First-principles data

According to PET-OMAD-S (machine-learned potential), HgGeSe2 [Pmn21] has a unit cell volume of 190.1 Å³ and a number of atoms in the cell of 8.

According to vdW-DF, Au2InAl3 [Fmm2] (remark: doubtful: it relaxed to a cell whose proportions differ from the given one's by over 8%) has a cell volume V of 487.8 Å³ and a number of formula units Z of 4.